- IrVO5 (Pnma), temperature: 300: Boltzmann equation in PET-OMat, on a structure that the potential relaxed and DFT didn't (remark: without scattering by electrons or spins; metallic, and in good metals electrons carry most of the heat; the lattice part leaves out scattering by electrons, so may be too high) average lattice thermal conductivity at 300 K from the Boltzmann transport equation with a machine-learned potential 6.24 W/m-K, lattice thermal conductivity along the most conductive direction at 300 K from the Boltzmann transport equation with a machine-learned potential 7.84 W/m-K, κL along the lowest-κ direction at 300 K (MLIP, BTE) 3.49 W/m-K, ratio of largest to smallest principal lattice thermal conductivity at 300 K from the phonon Boltzmann equation with a machine-learnt potential 2.25, isotropic average of κl at 300 K in the absence of isotopic disorder (MLFF-based Boltzmann transport calculation) 6.25 W/m-K, a-axis lattice thermal conductivity at 300 K (BTE, machine-learned potential) 7.84 W/m-K